{"formula": "BaSrCuO3", "sg": "Pmmn", "case": "superlattice with 2/2 periodicity", "xc": "PBEsol+DMFT", "electronic specific heat coefficient [mJ/(mol K²)]": 3.120}
{"formula": "AgScSeS", "sg": "R3m", "xc": "r²SCAN+rVV10, harmonic", "ratio of upper to lower edge energy of the lowest-energy phonon gap with the r2SCAN meta-GGA (taken as 1 if gapless)": 1.08, "r2SCAN ZPE [meV atom⁻¹]": 30.7, "r2SCAN phonon entropy Sph(298 K) [J/(mol K)]": 149.2}
{"formula": "Ta3MoSi2", "sg": "Fmm2", "xc": "PBEsol+DMFT", "electronic specific heat coefficient [mJ/(mol K²)]": 12.348}
{"formula": "NiZn2Al6", "sg": "P-62m", "case": "(10-10) surface plane, 6.0 Å thick", "xc": "PBEsol+DMFT", "electronic specific heat coefficient [mJ/(mol K²)]": 7.560}
{"formula": "YAmO4", "sg": "R-3m", "xc": "r2SCAN", "E above hull [meV atom⁻¹]": 0.0, "cohesion energy [eV atom⁻¹]": 6.15, "DOS at the Fermi level [per eV per atom]": 0.28, "band value of the electronic specific heat coefficient [mJ/(mol K²)]": 4.02, "mass per unit volume [g/cm^3]": 8.67, "formation enthalpy with spin-orbit coupling [eV atom⁻¹]": -3.279}
{"formula": "ScMn6AlGe5", "sg": "P-6m2", "xc": "r2SCAN", "E above hull [meV atom⁻¹]": 26, "cohesion energy [eV atom⁻¹]": 3.86, "DOS at the Fermi level [per eV per atom]": 0.44, "band value of the electronic specific heat coefficient [mJ/(mol K²)]": 13.7, "mass per unit volume [g/cm^3]": 6.68}
{"formula": "scheelite-type strontium molybdate(VI) (SrMoO4)", "xc": "r2SCAN", "vibrational entropy at 50 K [J/(mol K)]": 10.8, "vibrational entropy at 100 K [J/(mol K)]": 39.0, "vibrational entropy at 200 K [J/(mol K)]": 93.0, "vibrational entropy at 298 K [J/(mol K)]": 135.0, "vibrational entropy at 600 K [J/(mol K)]": 223.8, "vibrational entropy at 1000 K [J/(mol K)]": 295.8, "measured": "standard entropy = 128.9 J/(mol K) (tetragonal, 298 K)"}
{"formula": "La3Ru2Ga7", "sg": "Cmmm", "xc": "r2SCAN", "E above hull [meV atom⁻¹]": 98, "cohesion energy [eV atom⁻¹]": 4.27, "DOS at the Fermi level [per eV per atom]": 0.51, "band value of the electronic specific heat coefficient [mJ/(mol K²)]": 14.4, "mass per unit volume [g/cm^3]": 7.06}
{"formula": "Co2Al2Si", "sg": "P-3m1", "xc": "r2SCAN", "E above hull [meV atom⁻¹]": 31, "cohesion energy [eV atom⁻¹]": 4.71, "DOS at the Fermi level [per eV per atom]": 0.59, "band value of the electronic specific heat coefficient [mJ/(mol K²)]": 6.95, "mass per unit volume [g/cm^3]": 5.24}
{"formula": "CuS", "sg": "F-43m", "xc": "PBEsol+DMFT", "electronic specific heat coefficient [mJ/(mol K²)]": 3.894}
{"formula": "AgPtAsS2", "sg": "Cmc21", "xc": "r²SCAN+rVV10, harmonic", "ratio of upper to lower edge energy of the lowest-energy phonon gap with the r2SCAN meta-GGA (taken as 1 if gapless)": 1.09, "r2SCAN ZPE [meV atom⁻¹]": 37.0, "r2SCAN phonon entropy Sph(298 K) [J/(mol K)]": 161.0}
{"formula": "LaIrZn2Al", "sg": "Imm2", "xc": "r2SCAN", "E above hull [meV atom⁻¹]": 106, "cohesion energy [eV atom⁻¹]": 4.08, "DOS at the Fermi level [per eV per atom]": 0.51, "band value of the electronic specific heat coefficient [mJ/(mol K²)]": 6.05, "mass per unit volume [g/cm^3]": 8.41, "formation enthalpy with spin-orbit coupling [eV atom⁻¹]": -0.556}
{"formula": "YZrPd6", "sg": "Fm-3m", "xc": "r²SCAN, harmonic, at constant volume", "harmonic vibrational heat capacity at 298 K calculated with r2SCAN [J/(mol K)]": 192.0}
{"formula": "Ba2ScRuO6", "sg": "Fm-3m", "xc": "r2SCAN", "vibrational entropy at 50 K [J/(mol K)]": 14, "vibrational entropy at 100 K [J/(mol K)]": 55, "vibrational entropy at 200 K [J/(mol K)]": 145, "vibrational entropy at 298 K [J/(mol K)]": 219, "vibrational entropy at 600 K [J/(mol K)]": 374, "vibrational entropy at 1000 K [J/(mol K)]": 497}
{"formula": "GdVO3", "sg": "Pnma", "xc": "r²SCAN, quasi-harmonic to first order, at constant pressure, with the electrons' part, if any", "heat capacity at constant pressure at 300 K (r2SCAN) [J/(mol K)]": 101.0, "measured": "heat capacity = 98.4 J/(mol K) (298 K)"}
{"formula": "Ca2Zn3In", "sg": "Cm", "xc": "r2SCAN", "E above hull [meV atom⁻¹]": 7, "cohesion energy [eV atom⁻¹]": 2.22, "DOS at the Fermi level [per eV per atom]": 0.42, "band value of the electronic specific heat coefficient [mJ/(mol K²)]": 5.88, "mass per unit volume [g/cm^3]": 4.86}
{"formula": "TiRu2In", "sg": "Fm-3m", "xc": "PBEsol+DMFT", "electronic specific heat coefficient [mJ/(mol K²)]": 11.104}
{"formula": "MgLaNi2Sb2", "sg": "P-3m1", "case": "on the lattice of MgLaNi2As2", "xc": "PBEsol+DMFT", "electronic specific heat coefficient [mJ/(mol K²)]": 6.900}
{"formula": "Rb2AgBrF8", "sg": "Immm", "xc": "r2SCAN", "vibrational entropy at 50 K [J/(mol K)]": 61, "vibrational entropy at 100 K [J/(mol K)]": 155, "vibrational entropy at 200 K [J/(mol K)]": 295, "vibrational entropy at 298 K [J/(mol K)]": 395, "vibrational entropy at 600 K [J/(mol K)]": 590, "vibrational entropy at 1000 K [J/(mol K)]": 739}
{"formula": "CuPtS2", "sg": "Pmna", "xc": "r2SCAN", "E above hull [meV atom⁻¹]": 34, "cohesion energy [eV atom⁻¹]": 4.26, "DOS at the Fermi level [per eV per atom]": 0.30, "band value of the electronic specific heat coefficient [mJ/(mol K²)]": 2.80, "mass per unit volume [g/cm^3]": 7.33, "formation enthalpy with spin-orbit coupling [eV atom⁻¹]": -0.370}
{"formula": "HgInPSe", "sg": "R3m", "xc": "r²SCAN+rVV10", "CV,m at 50 K [J/(mol K)]": 41.6, "CV,m at 100 K [J/(mol K)]": 66.8, "CV,m at 200 K [J/(mol K)]": 87.2, "CV,m at 298 K [J/(mol K)]": 93.6, "CV,m at 600 K [J/(mol K)]": 98.0, "CV,m at 1000 K [J/(mol K)]": 99.2}
{"formula": "InAs3", "sg": "R-3m", "xc": "r2SCAN", "E above hull [meV atom⁻¹]": 74, "cohesion energy [eV atom⁻¹]": 2.87, "DOS at the Fermi level [per eV per atom]": 0.20, "band value of the electronic specific heat coefficient [mJ/(mol K²)]": 1.84, "mass per unit volume [g/cm^3]": 6.00}
{"formula": "Pd6PtIn2", "sg": "Fmmm", "xc": "r2SCAN", "E above hull [meV atom⁻¹]": 65, "cohesion energy [eV atom⁻¹]": 4.28, "DOS at the Fermi level [per eV per atom]": 0.44, "band value of the electronic specific heat coefficient [mJ/(mol K²)]": 9.36, "mass per unit volume [g/cm^3]": 12.28, "formation enthalpy with spin-orbit coupling [eV atom⁻¹]": -0.379}
{"formula": "L10 VRh", "xc": "PBEsol+DMFT", "electronic specific heat coefficient [mJ/(mol K²)]": 7.332}
{"formula": "C15 ZrW2", "xc": "r2SCAN", "E above hull [meV atom⁻¹]": 0.0, "cohesion energy [eV atom⁻¹]": 7.34, "DOS at the Fermi level [per eV per atom]": 0.39, "band value of the electronic specific heat coefficient [mJ/(mol K²)]": 2.73, "mass per unit volume [g/cm^3]": 13.71, "formation enthalpy with spin-orbit coupling [eV atom⁻¹]": -0.119, "measured": "density = 14.31 g/cm³ (Cu2Mg type)"}
{"formula": "Bi2Te", "sg": "P-3m1", "xc": "r²SCAN+rVV10", "cohesion energy [eV atom⁻¹]": 2.68, "DOS at the Fermi level [per eV per atom]": 0.04, "band value of the electronic specific heat coefficient [mJ/(mol K²)]": 0.30, "mass per unit volume [g/cm^3]": 8.63, "formation enthalpy with spin-orbit coupling [eV atom⁻¹]": -0.119}
{"formula": "amorphous Si51B27Na22 oxide", "xc": "r²SCAN+rVV10", "remark": "a learned potential made the glass", "S_vib at T = 300 K [k_B per atom]": 1.90, "zero-point energy [meV atom⁻¹]": 104}
{"formula": "Ti5MoCu4", "sg": "P4/mmm", "xc": "PBEsol+DMFT", "electronic specific heat coefficient [mJ/(mol K²)]": 67.62}
{"formula": "Pr2Cd3Sb4", "sg": "Pc", "xc": "a learned potential, harmonic, at constant volume, without any electrons' part, on a structure that the potential relaxed and DFT didn't", "lattice specific heat Cv at 298 K (harmonic phonons, ML potential) [J/(mol K)]": 218.7}
{"formula": "Al4TaNb3O16", "sg": "P2", "xc": "r²SCAN, quasi-harmonic to first order, at constant pressure, with the electrons' part, if any", "heat capacity at constant pressure at 300 K (r2SCAN) [J/(mol K)]": 425}
{"formula": "Na2HfF6", "sg": "P-62m", "xc": "r²SCAN, harmonic, at constant volume", "harmonic vibrational heat capacity at 298 K calculated with r2SCAN [J/(mol K)]": 190.8}
{"formula": "TiSn3S4Te4", "sg": "C2", "case": "-1.5% biaxial strain in the (100) plane", "xc": "PBEsol+DMFT", "electronic specific heat coefficient [mJ/(mol K²)]": 8.41}